Computed values

BaCd (space group Pm-3m) was studied in PET-OMAD-S (machine-learned potential), where its cell volume equals 71.57 Å³ and its number of atoms in the cell equals 2. Within DFT-r2SCAN, Ga3O4 (space group Fd-3m) is found to have a cell volume of 611.4 Å³, a number of formula units Z of 8 and a volume per atom of 10.92 Å³. Within DFT-r2SCAN, MgV2O6 (magnesium metavanadate) (space group C2/m) (remark: doubtful: this method may have relaxed the cell to another structure than the given one) is found to have a cell volume of 233.2 Å³, a number of formula units Z of 2 and a volume per atom of 12.95 Å³. Within DFT-r2SCAN, MgRhGa (space group Pnma) is found to have a cell volume (12 atoms) of 193.0 Å³. Within r2SCAN+D3(BJ), Nb2SnMoSe8 (space group Pmm2) is found to have a cell volume of 274.8 Å³, a number of atoms in the cell of 12 and a volume per atom of 22.90 Å³. Within r2SCAN+U, MgMn19O20 (space group I-4) is found to have a cell volume (Z = 2) of 1052 Å³. TiNb2C (space group P63/mmc) was studied in PET-OMat-S (machine-learned potential), where its cell volume (8 atoms) equals 123.0 Å³. TaCSi (space group P3212) was studied in PET-OMat-S (machine-learned potential), where its cell volume equals 110.7 Å³ and its number of formula units Z equals 3. Ni11Ir (space group P4/mmm) was studied in DFT-r2SCAN, where its cell volume (Z = 1) equals 131.4 Å³. Within vdW-DF3-opt2, AlCl3F6 (space group R-3) is found to have a cell volume (hexagonal axes) of 515.7 Å³ and a number of formula units Z of 3. Cu2SnTeSe2 (space group Cmc21) was studied in HSE06+D3, where its cell volume (Z = 4) equals 575.8 Å³. GeHfO4 (space group F-43m) was studied in DFT (LDA), where its cell volume (24 atoms) equals 592.4 Å³ and its volume per atom equals 24.68 Å³. Within DFT (LDA), Hf2Si (space group I4/mcm) is found to have a cell volume (Z = 4) of 213.1 Å³. Within GFN1-xTB (tight binding), ordered Ge0.25Si0.75 (space group P3m1) is found to have a cell volume of 90.23 Å³ and a number of atoms in the cell of 4. Zr2N2O (space group I4/mmm) was studied in DFT-PBEsol, where its cell volume (10 atoms) equals 175.6 Å³ and its volume per atom equals 17.56 Å³. Within DFT-PBEsol, NaInSe2 (space group P-3m1) is found to have a cell volume (4 atoms) of 95.56 Å³. Within DFT-PBE, A15 vanadium-gallium is found to have a cell volume of 109.7 Å³, a number of atoms in the cell of 8 and a volume per atom of 13.71 Å³. Nb2O5 (niobia) (space group Pmmn) was studied in rev-vdW-DF2, where its cell volume (Z = 2) equals 197.5 Å³. Within DFT-r2SCAN, BaCu2Bi2 (space group P4/nmm) is found to have a cell volume (10 atoms) of 256.3 Å³ and a volume per atom of 25.63 Å³. ordered PbHf0.5Ti0.5O3 (space group Imm2) was studied in DFT-r2SCAN, where its cell volume equals 283.3 Å³ and its number of atoms in the cell equals 20. Within DFT-r2SCAN, Zn4BeS5 (space group I-4) is found to have a cell volume of 369.4 Å³, a number of atoms in the cell of 20 and a volume per atom of 18.47 Å³. Within DFT-PBEsol, HfZrTi2O8 (space group Pm) is found to have a cell volume of 224.1 Å³, a number of formula units Z of 1 and a volume per atom of 18.68 Å³. Within SevenNet-0 (machine-learned potential), ordered KSn0.5Ge0.5Cl3 (space group Pm) is found to have a cell volume of 328.6 Å³ and a number of atoms in the cell of 10. Ti6IrZn (space group Pm-3) was studied in DFT-r2SCAN, where its cell volume (Z = 1) equals 127.2 Å³. Ta2V3W (space group R-3m) was studied in DFT-HSE06, where its cell volume (hexagonal axes) equals 276.4 Å³ and its number of atoms in the cell equals 18. Within DFT-HSE06, Li2ThGeSe2S2 (space group P2/m) is found to have a cell volume (Z = 1) of 178.0 Å³ and a volume per atom of 22.25 Å³. Within DFT-r2SCAN, Sr7Fe2Se10 (space group C2/m) is found to have a cell volume (38 atoms) of 1108 Å³. Within PET-OMAD-S (machine-learned potential), Ba3Sc2S6 (space group I4/mmm) is found to have a cell volume of 589.2 Å³ and a number of atoms in the cell of 22. KMgSnSbO6 (space group P-3) was studied in r2SCAN+rVV10, where its cell volume (Z = 2) equals 266.2 Å³ and its volume per atom equals 13.31 Å³. BaSrI3 (space group Cc) was studied in r2SCAN+rVV10, where its cell volume equals 1671 Å³ and its number of formula units Z equals 8. B20 CoGe (space group P213) was studied in vdW-DF2, where its cell volume equals 112.9 Å³ and its number of atoms in the cell equals 8. Within PBEsol+D3, In3P2As (space group Imm2) is found to have a cell volume (12 atoms) of 315.6 Å³.